DFT results

formula & symmetry & measured & method & remark & formation energy [eV per atom] \\
\hline
ZrNi$_2$Te$_3$ & C2/m & - & DFT-r2SCAN & - & -0.6 \\
CuPdRuNb & Pmmm & - & optB88-vdW & - & -0.2 \\
MgAg12Al3 & P4/mmm & - & DFT-r2SCAN & - & 0.0 \\
Ti2Mn4Al3 & I4/mmm & - & DFT-r2SCAN & - & -0.3 \\
Sr16ScCr7Sb8O48 & I4/m & - & r²SCAN+U & - & -2.7 \\
GaFe$_4$Nb & F-43m & - & DFT-r2SCAN & - & -0.1 \\
MoHfTaC3 & Imm2 & - & MS-B86bl & - & -0.5 \\
CuBi$_3$O$_6$ & P2$_1$ & - & r²SCAN+U & - & -1.1 \\
Au$_2$Pd$_5$La & I4/mmm & - & DFT-r2SCAN & - & -0.5 \\
DyCu2Ge2 & I4/mmm & - & DFT-r2SCAN & - & -0.6 \\
InPd$_2$La$_5$ & I4/mcm & - & DFT-r2SCAN & - & -0.6 \\
CrTlNa$_2$F$_8$ & Cmmm & - & r²SCAN+U & - & -2.7 \\
AuPd$_3$Ti & P-1 & - & DFT-r2SCAN & - & -0.5 \\
CuPd$_3$Ni$_4$ & P4mm & - & DFT-r2SCAN & - & 0.0 \\
niobium pentafluoride & C2/m & formation enthalpy -1813.8 kJ/mol (298 K) & DFT-PBEsol & it relaxed far from the starting structure & -3.1 \\
MoKFr$_2$F$_6$ & Fm-3m & - & r²SCAN+U & - & -3.0 \\